| Formula | Space group | Theory | Reflectance (450 nm) [%] | Reflectance (550 nm) [%] | Reflectance (633 nm) [%] | Reflectance (650 nm) [%] |
|---|---|---|---|---|---|---|
| HfTiNb₂ intermetallic | F4̄3m, No. 216 | r2SCAN | 47 | 44 | 54 | 56 |
| Cu₂Au₈Sn intermetallic | Cmmm, No. 65 | r2SCAN | 56 | 62 | 69 | 70 |
| Ti₂CSe | R3m, No. 160 | r2SCAN | 41 | 39 | 46 | 47 |
| VWN | P4/nmm | r2SCAN | 55 | 53 | 52 | 51 |
| L12 ScPd₃ | Pm3̄m, No. 221 | r2SCAN | 72 | 59 | 52 | 51 |
| La₆RhAg₅ intermetallic | Cmmm, No. 65 | r2SCAN | 48 | 53 | 46 | 46 |
| Ba₂RhCu intermetallic | P6₃/mmc, No. 194 | r2SCAN+rVV10 | 47 | 45 | 40 | 40 |
| vanadium cobalt silicide (V₂Co₃Si) | P6₃/mmc, No. 194 | r2SCAN | 63 | 56 | 56 | 56 |
| Bi₅Se₅S₂ | C2/m, No. 12 | r2SCAN+rVV10 | 55 | 49 | 46 | 45 |
| La3PtIn | C2/m | r2SCAN | 50 | 57 | 60 | 60 |
| Mg₃IrIn intermetallic | P2₁/m, No. 11 | r2SCAN | 56 | 55 | 55 | 55 |
| nickel gallium telluride (Ni₆GaTe₂) | I4mm, No. 107 | r2SCAN | 49 | 62 | 64 | 65 |